Simulation summary

formula, symmetry, system, method, result
C15 TaCo2, Fd-3m, "(110) surface, ending in TaCo over Co and, on the other side, ending in Co over TaCo", DFT-r2SCAN, mean surface energy γ 2.92 J/m²; isotropic part of the mean tensile surface stress 2.1 N/m
cubic Mn12Fe17, "I-43m, No. 217", -, DFT-r2SCAN, partial DOS of Mn 3d states at E_F per eV and Mn atom 0.61; partial DOS of Fe 3d states at E_F per eV and Fe atom 0.69